Simulation summary

| Formula | Space group | System | Functional | Remark | Result |
|---|---|---|---|---|---|
| cubic perovskite BaSnO3 | - | nitrogen-on-oxygen substitution (NO) | r2SCAN with HSE06 band edges | - | FWHM at room temperature of the luminescence from hole capture by a centre of charge -1 0.56 eV |
| ZnSnF6 | R-3 | Zn vacancy | r2SCAN with HSE06 band edges | - | emission linewidth at room temperature for electron capture by the -1 charge state 0.84 eV |
| triclinic Cs3LiTi7O16 | P1 | cerium-on-lithium substitution (CeLi) | r2SCAN with HSE06 band edges | further charges may be stable | FWHM at room temperature of the luminescence from hole capture by a centre of charge +2 0.59 eV |
| alpha-Si3N4 | - | aluminum-on-silicon substitution (AlSi), Wyckoff 6c, x = 0.09, y = 0.83, z = 0.29 | DD-RSH-CAM | further charges may be stable | emission linewidth at room temperature for electron capture by the 0 charge state 0.73 eV |
| monoclinic ordered In0.125Al0.875N | Cm | nitrogen vacancy defect (VN), crystallographic site 4b, atomic coordinates (0.03, 0.27, 0.19) | r2SCAN with HSE06 band edges | further charges may be stable | FWHM at room temperature of the luminescence from hole capture by a centre of charge 0 0.54 eV |
| α-Al2O3 | - | aluminum vacancy defect (VAl) | DFT-HSE06 | - | emission linewidth at room temperature for electron capture by the -2 charge state 0.88 eV |
| Mg2GaPN4 | Pmn21 | Ga vacancy | r2SCAN with HSE06 band edges | - | emission linewidth at room temperature for electron capture by the -2 charge state 0.64 eV |
| 2H-AlN | - | titanium-on-aluminum substitution (TiAl) | r2SCAN with HSE06 band edges | - | FWHM at room temperature of the luminescence from hole capture by a centre of charge 0 0.64 eV |
| α-HfMo2O8 | - | chlorine-on-oxygen substitution (ClO), crystallographic site 12i, (x, y, z) = (0.05, 0.36, 0.8) | r2SCAN+rVV10 with HSE06 band edges | further charges may be stable | FWHM at room temperature of the luminescence from hole capture by a centre of charge 0 0.71 eV |
| monoclinic Sr5Ga6O14 | P2_1/c | cobalt-on-gallium substitution (CoGa), on the 4e position, fractional coordinates 0.1, 0.73, 0.74 | r2SCAN with HSE06 band edges | - | emission linewidth at room temperature for electron capture by the +1 charge state 0.67 eV |
| trigonal Na14Mg2Te9 | P-3 | sodium-on-magnesium antisite defect (NaMg) | r2SCAN+rVV10 with HSE06 band edges | further charges may be stable | emission linewidth at room temperature for electron capture by the 0 charge state 0.38 eV |
| 4H-SiC | P63mc | Cd on C's site, site 2b at 1/3 2/3 0.44 | DD-RSH-CAM | further charges may be stable | emission linewidth at room temperature for electron capture by the +2 charge state 0.33 eV |
| ScF3 | Pm-3m | F vacancy | r2SCAN with HSE06 band edges | - | FWHM at room temperature of the luminescence from hole capture by a centre of charge 0 0.85 eV |
| orthorhombic ordered Bi2Se1.5S1.5 | Pmc2_1 | tin-on-bismuth substitution (SnBi), 2a position with (x, y, z) = (0, 0.09, 0) | r2SCAN+rVV10 with HSE06 band edges | further charges may be stable | emission linewidth at room temperature for electron capture by the 0 charge state 0.30 eV |
| B-Ta2O5 | - | fluorine-on-oxygen substitution (FO), at (0.11, 0.45, 0.97), Wyckoff 8f | r2SCAN with HSE06 band edges | further charges may be stable | FWHM at room temperature of the luminescence from hole capture by a centre of charge 0 0.56 eV |
| orthorhombic SrCa(CO3)2 | Pmc2_1 | lithium-on-calcium substitution (LiCa) | r2SCAN with HSE06 band edges | further charges may be stable | emission linewidth at room temperature for electron capture by the 0 charge state 0.74 eV |